Computed values

compound	space group	theory	remark	result
Pd2Ag7	P-62m	PET-OMAD-S (machine-learned potential)	-	cell volume 146.5 Å³; number of formula units Z 1; volume per atom 16.27 Å³
Cs2PoBr6	Fm-3m, No. 225	r2SCAN+SOC	-	volume of the unit cell (36 atoms) 1391 Å³
RhAgCd2	Fm-3m	LDA	-	unit cell volume (Z = 4) 260.4 Å³
Co2Ir2Sb4TeSe3	P1, No. 1	PET-OMat-S (machine-learned potential)	-	unit cell volume 239.7 Å³; number of atoms in the cell 12
Ga4AlN4As	I-4m2, No. 119	HSE06	-	cell volume V 259.7 Å³; number of atoms in the cell 20; volume per atom 12.98 Å³
Ga7P2Bi2Sb3	R3m, No. 160	PET-OMat-S (machine-learned potential)	-	volume of the unit cell (hexagonal axes) 1189 Å³; number of atoms in the cell 42
Sr3Pd8Zn	R3m, No. 160	r²SCAN	-	unit cell volume (hexagonal axes) 697.7 Å³; number of atoms in the cell 36
KCa2LaF8	P4/mmm, No. 123	r²SCAN	-	unit cell volume 180.6 Å³; number of formula units Z 1
In2PBi	R3m, No. 160	PET-MAD-S 1.6 (machine-learned potential)	-	unit cell volume (hexagonal axes) 757.2 Å³; number of atoms in the cell 24; volume per atom 31.55 Å³
Sc3Ni7B2	P63/mmc, No. 194	r²SCAN	-	volume of the unit cell 285.8 Å³; number of formula units Z 2
Mg2HfZr3N6	C2/m, No. 12	GGA-PBEsol	-	cell volume 271.7 Å³; number of atoms in the cell 24
GaB2NAs2	P3m1, No. 156	LDA	-	volume of the unit cell 76.94 Å³; number of formula units Z 1
Rh2Ir5Pt	C222	GGA-PBEsol	-	unit cell volume (Z = 2) 224.1 Å³; volume per atom 14.01 Å³
Cs3CuO3	P63/m	r2SCAN+rVV10	-	unit cell volume 355.7 Å³; number of formula units Z 2; volume per atom 25.41 Å³
BaGa2Ge2O8	C2/c, No. 15	r2SCAN+rVV10	-	unit cell volume (104 atoms) 1621 Å³
fluorite-type BaCl2	-	PBEsol+D3(BJ)	-	cell volume (12 atoms) 370.1 Å³
t-BaSnF4	-	r2SCAN+rVV10	-	unit cell volume (12 atoms) 200.8 Å³
InY2AlN4	I-4, No. 82	r²SCAN	-	cell volume 244.5 Å³; number of formula units Z 2
AgCuIn2Te2Se2	C2, No. 5	r2SCAN+rVV10	-	volume of the unit cell (16 atoms) 457.9 Å³
Hf5FeS6	P-31m, No. 162	GGA-PBEsol	not the ground state	volume of the conventional unit cell (Z = 1) 194.0 Å³
AgRuNi2C	P4/mmm, No. 123	AM05	-	volume of the unit cell (Z = 1) 57.90 Å³
SnO2	C2/m	HISS	-	unit cell volume (18 atoms) 224.6 Å³
Ti2CN	Pmmn	GGA-PBEsol	-	conventional cell volume (8 atoms) 76.78 Å³
Ba2IrO4	I4/mmm, No. 139	GGA-PBEsol	-	unit-cell volume 209.2 Å³; number of formula units Z 2; volume per atom 14.94 Å³
FeB4	Pnnm	HSE06	-	volume of the unit cell (Z = 2) 70.06 Å³
Ta5WAs6	Amm2	r²SCAN	-	volume of the conventional unit cell 402.9 Å³; number of atoms in the cell 24
IrV2NbO8	Cmmm	SevenNet-0 (machine-learned potential)	-	unit-cell volume (Z = 2) 266.4 Å³
K2LiScBr6	I4/m, No. 87	r²SCAN	-	unit cell volume (20 atoms) 593.4 Å³
Zn3SeTe2	P3m1	GGA-PBE	-	unit cell volume (6 atoms) 165.2 Å³; volume per atom 27.53 Å³
Mo2NiGa	F-43m, No. 216	PET-OMat-S (machine-learned potential)	-	volume of the unit cell (16 atoms) 230.7 Å³
Ga7P4As3	Cm	GGA-PBEsol	-	cell volume V (Z = 2) 592.0 Å³
ZrHCl	R-3m, No. 166	r²SCAN	-	volume of the unit cell (hexagonal axes, 18 atoms) 283.1 Å³